1. amorphous antimony-selenium (40 at.% Sb and 60 at.% Se): r²SCAN+rVV10 (remark: a learned potential made the glass) S_vib at room temperature 5.46 k_B per atom, zero-point vibrational energy (ZPVE) 21.5 meV per atom
2. amorphous Te0.79Ag0.21: r²SCAN+rVV10 (remark: a learned potential made the glass) S_vib at room temperature 6.21 k_B per atom, zero-point vibrational energy (ZPVE) 15.7 meV per atom
3. amorphous silicon boron aluminum oxynitride (Si0.7B0.24Al0.06O1.415N0.29): r²SCAN+rVV10 (remark: a learned potential made the glass; the cells have voids) S_vib at room temperature 1.55 k_B per atom, zero-point vibrational energy (ZPVE) 111 meV per atom
4. amorphous Sc46Al33La21 oxide: r²SCAN+rVV10 (remark: a learned potential made the glass) S_vib at room temperature 2.16 k_B per atom, zero-point vibrational energy (ZPVE) 72.2 meV per atom
5. amorphous In42Zn33Sn25 oxide: r²SCAN+rVV10 (remark: a learned potential made the glass) S_vib at room temperature 2.66 k_B per atom, zero-point vibrational energy (ZPVE) 61.5 meV per atom
6. amorphous In57Ga33Al10 oxide: r²SCAN+rVV10 (remark: a learned potential made the glass) S_vib at room temperature 2.48 k_B per atom, zero-point vibrational energy (ZPVE) 66.6 meV per atom
7. amorphous Zn38Sn37In25 oxide: r²SCAN+rVV10 (remark: a learned potential made the glass) S_vib at room temperature 2.60 k_B per atom, zero-point vibrational energy (ZPVE) 62.8 meV per atom
8. amorphous W0.57Ti0.35Zn0.08: r²SCAN (remark: a learned potential made the glass; some cells are partly ordered) S_vib at room temperature 4.20 k_B per atom, zero-point vibrational energy (ZPVE) 30.1 meV per atom
9. amorphous tin indium gallium oxide (In/(Sn+In+Ga) = 0.35, Ga/(Sn+In+Ga) = 0.27): r²SCAN+rVV10 (remark: a learned potential made the glass) S_vib at room temperature 2.45 k_B per atom, zero-point vibrational energy (ZPVE) 66.6 meV per atom
10. amorphous B65Al19Si10Mg6 oxide: r²SCAN+rVV10 (remark: a learned potential made the glass) S_vib at room temperature 1.66 k_B per atom, zero-point vibrational energy (ZPVE) 117 meV per atom
11. amorphous Co76Si13Sc11: r²SCAN (remark: a learned potential made the glass) S_vib at room temperature 3.50 k_B per atom, zero-point vibrational energy (ZPVE) 38.2 meV per atom
12. amorphous Si0.84Ba0.16Ox: r²SCAN+rVV10 (remark: a learned potential made the glass) S_vib at room temperature 1.98 k_B per atom, zero-point vibrational energy (ZPVE) 97.3 meV per atom